## LuScIr (No. 62)
r²SCAN results
ΔE$_{f}$: -0.87 eV per atom